HISS run on Fe6TlGe (P4/mmm) (remark: doubtful: it relaxed to a cell whose proportions differ from the given one's by over 8%; another spin order may be lower) finished: net magnetic moment = 18.63 μB/formula unit
r²SCAN run on YTaOsPtSb2 (Pmn21) finished: net magnetic moment = 0.00 μB/formula unit
r²SCAN run on MnZn2As2 (Ima2) finished: total magnetic moment = 0.00 μB/formula unit
r²SCAN run on Zn2Ti3O8 (P3) finished: magnetic moment = 0.00 μB/formula unit
r²SCAN run on YScTi2B8 (P6/mmm) finished: net magnetic moment = 0.00 μB/formula unit
r²SCAN run on Zr3Ni12Al (P4/mmm) finished: total magnetic moment per formula unit = 0.23 μB
r²SCAN+rVV10 run on V5Te8 (C2/m) finished: net magnetisation = 9.18 μB per formula unit
r²SCAN run on InSi2N3 (Cmc21) finished: total magnetic moment = 0.00 μB per formula unit
vdW-DF-cx run on Sc3S4 (R3m) finished: total magnetic moment = 0.00 μB/formula unit
r²SCAN run on CaAl2N2 (P63/mmc) finished: total spin moment per formula unit = 0.00 μB
PBEsol run on Zr5Mn5Si6 (P31m) (remark: another spin order may be lower) finished: net magnetisation = 8.53 μB per formula unit
r²SCAN run on MgNi6CuN2 (Fm-3m) (remark: the magnetic order is undecided) finished: total magnetic moment per formula unit = 1.03 μB
PBE run on Cs2CdO2 (I4/mmm) finished: net moment per formula unit = 0.00 μB
optB86b-vdW run on ZrBr (R-3m) finished: net magnetic moment = 0.00 μB per formula unit
r²SCAN+rVV10 run on Cs2AuInBr6 (I4/mmm) finished: net moment = 0.00 μB/formula unit
PBEsol run on Ca4CuO5 (I4/m) (remark: another spin order may be lower) finished: magnetic moment = 1.0 μB per formula unit
r²SCAN+rVV10 run on Cd2AuGaTe2S2 (Cm) finished: net magnetisation = 0.00 μB per formula unit
PBE run on V6NiTe (Pm-3) finished: total spin moment = 1.83 μB/formula unit
r²SCAN run on YAg4Al2 (I4/mmm) finished: magnetic moment = 0.00 μB per formula unit
r²SCAN+D4 run on GaSe3S3Br3 (C2/m) finished: total magnetic moment per formula unit = 0.00 μB
r²SCAN+rVV10 run on AcCuAs2 (I4/mmm) finished: magnetic moment per formula unit = 0.00 μB
r²SCAN+rVV10 run on defect chalcopyrite CdGa2Se4 finished: total magnetic moment = 0.00 μB/formula unit
r²SCAN run on CeCdIn (P-3m1) finished: net magnetisation = 0.00 μB per formula unit
HSE06 run on LiBaLaWO6 (C2/c) finished: total magnetic moment per formula unit = 0.00 μB